Computed values

Task: estimate the PBEsol result for GdYSb₂ (R-3m) (remark: another spin order may be lower).
Answer: magnetic moment per formula unit 6.96 μB

Q: What does r2SCAN give for Np5PS4 (I4/m)?
A: The magnetic moment per formula unit is 0.00 μB.

Q: What does r2SCAN give for SrMo₂N₃ (P-6m2)?
A: The magnetic moment per formula unit is 0.00 μB.

Q: What does r2SCAN give for BaZn₃Al₂ (C2)?
A: The magnetic moment per formula unit is 0.00 μB.